[r2SCAN+rVV10] amorphous 67HfO2–20ZrO2–13SiO2 (mol%) (remark: a learned potential made the glass): harmonic cV at 100 K = 0.129 J g⁻¹ K⁻¹, harmonic cV at 150 K = 0.195 J g⁻¹ K⁻¹, harmonic cV at 200 K = 0.247 J g⁻¹ K⁻¹, harmonic cV at 250 K = 0.287 J g⁻¹ K⁻¹, harmonic cV at 300 K = 0.317 J g⁻¹ K⁻¹, harmonic cV at 400 K = 0.356 J g⁻¹ K⁻¹
[r2SCAN+rVV10] amorphous P28.57O71.43 (remark: a learned potential made the glass): harmonic cV at 500 K = 0.955 J g⁻¹ K⁻¹, harmonic cV at 600 K = 1.02 J g⁻¹ K⁻¹
[r2SCAN+rVV10] amorphous Zr36Hf35Al29 oxide (remark: a learned potential made the glass): harmonic cV at 500 K = 0.471 J g⁻¹ K⁻¹, harmonic cV at 600 K = 0.489 J g⁻¹ K⁻¹
[r2SCAN+rVV10] amorphous 34.2Ta2O5–34.9SiO2–30.9TiO2 (mol%) (remark: a learned potential made the glass): harmonic cV at 100 K = 0.156 J g⁻¹ K⁻¹, harmonic cV at 150 K = 0.235 J g⁻¹ K⁻¹, harmonic cV at 200 K = 0.298 J g⁻¹ K⁻¹, harmonic cV at 250 K = 0.347 J g⁻¹ K⁻¹, harmonic cV at 300 K = 0.385 J g⁻¹ K⁻¹, harmonic cV at 400 K = 0.438 J g⁻¹ K⁻¹
[DFT-r2SCAN] Ta59Nb23Al18 glass (remark: a learned potential made the glass; some cells are partly ordered): harmonic cV at 100 K = 0.124 J g⁻¹ K⁻¹, harmonic cV at 150 K = 0.152 J g⁻¹ K⁻¹, harmonic cV at 200 K = 0.165 J g⁻¹ K⁻¹, harmonic cV at 250 K = 0.172 J g⁻¹ K⁻¹, harmonic cV at 300 K = 0.177 J g⁻¹ K⁻¹, harmonic cV at 400 K = 0.181 J g⁻¹ K⁻¹
[r2SCAN+rVV10] amorphous Hf80Al20 oxynitride with 50% N (remark: a learned potential made the glass): harmonic cV at 100 K = 0.113 J g⁻¹ K⁻¹, harmonic cV at 150 K = 0.166 J g⁻¹ K⁻¹, harmonic cV at 200 K = 0.210 J g⁻¹ K⁻¹, harmonic cV at 250 K = 0.244 J g⁻¹ K⁻¹, harmonic cV at 300 K = 0.270 J g⁻¹ K⁻¹, harmonic cV at 400 K = 0.304 J g⁻¹ K⁻¹
[r2SCAN+rVV10] amorphous 67In2O3–21.7Ga2O3–11.3SnO2 (mol%) (remark: a learned potential made the glass): harmonic cV at 500 K = 0.442 J g⁻¹ K⁻¹, harmonic cV at 600 K = 0.455 J g⁻¹ K⁻¹
[r2SCAN+rVV10] amorphous Si71B21Ca8 oxynitride with 20% N (remark: a learned potential made the glass): harmonic cV at 500 K = 0.994 J g⁻¹ K⁻¹, harmonic cV at 600 K = 1.06 J g⁻¹ K⁻¹
[r2SCAN+rVV10] amorphous H48Si30N22 (mass density 2.353 g cm⁻³) (remark: a learned potential made the glass; the glass is under strong stress): harmonic cV at 100 K = 0.248 J g⁻¹ K⁻¹, harmonic cV at 150 K = 0.421 J g⁻¹ K⁻¹, harmonic cV at 200 K = 0.588 J g⁻¹ K⁻¹, harmonic cV at 250 K = 0.749 J g⁻¹ K⁻¹, harmonic cV at 300 K = 0.896 J g⁻¹ K⁻¹, harmonic cV at 400 K = 1.14 J g⁻¹ K⁻¹
[r2SCAN+rVV10] amorphous 51La2O3–49Nb2O5 (mol%) (remark: a learned potential made the glass): harmonic cV at 100 K = 0.184 J g⁻¹ K⁻¹, harmonic cV at 150 K = 0.263 J g⁻¹ K⁻¹, harmonic cV at 200 K = 0.321 J g⁻¹ K⁻¹, harmonic cV at 250 K = 0.363 J g⁻¹ K⁻¹, harmonic cV at 300 K = 0.394 J g⁻¹ K⁻¹, harmonic cV at 400 K = 0.432 J g⁻¹ K⁻¹
[r2SCAN+rVV10] amorphous C85H15 at 2.180 g/cm³ (remark: a learned potential made the glass): harmonic cV at 100 K = 0.135 J g⁻¹ K⁻¹, harmonic cV at 150 K = 0.284 J g⁻¹ K⁻¹, harmonic cV at 200 K = 0.455 J g⁻¹ K⁻¹, harmonic cV at 250 K = 0.631 J g⁻¹ K⁻¹, harmonic cV at 300 K = 0.804 J g⁻¹ K⁻¹, harmonic cV at 400 K = 1.11 J g⁻¹ K⁻¹
[r2SCAN+rVV10] amorphous 70.9In2O3–29.1SiO2 (mol%) (remark: a learned potential made the glass): harmonic cV at 500 K = 0.456 J g⁻¹ K⁻¹, harmonic cV at 600 K = 0.472 J g⁻¹ K⁻¹
[DFT-r2SCAN] Co70Hf18Fe12 glass (remark: a learned potential made the glass): harmonic cV at 500 K = 0.304 J g⁻¹ K⁻¹, harmonic cV at 600 K = 0.306 J g⁻¹ K⁻¹
[r2SCAN+rVV10] amorphous Sb22Ge20Se43S15 (remark: a learned potential made the glass): harmonic cV at 100 K = 0.214 J g⁻¹ K⁻¹, harmonic cV at 150 K = 0.256 J g⁻¹ K⁻¹, harmonic cV at 200 K = 0.276 J g⁻¹ K⁻¹, harmonic cV at 250 K = 0.288 J g⁻¹ K⁻¹, harmonic cV at 300 K = 0.294 J g⁻¹ K⁻¹, harmonic cV at 400 K = 0.302 J g⁻¹ K⁻¹
[r2SCAN+rVV10] amorphous Sb10Te90 (remark: a learned potential made the glass): harmonic cV at 100 K = 0.169 J g⁻¹ K⁻¹, harmonic cV at 150 K = 0.183 J g⁻¹ K⁻¹, harmonic cV at 200 K = 0.189 J g⁻¹ K⁻¹, harmonic cV at 250 K = 0.191 J g⁻¹ K⁻¹, harmonic cV at 300 K = 0.193 J g⁻¹ K⁻¹, harmonic cV at 400 K = 0.194 J g⁻¹ K⁻¹